First-principles data

r2SCANh gives Cu16Zn8Ge7RuS32 (P-4) a volume of the unit cell (Z = 1) of 1185 Å³.
r2SCAN+rVV10 predicts that the sodium gallium telluride NaGaTe2 (I4/mcm) has a cell volume of 453.1 Å³ and a number of atoms in the cell of 16.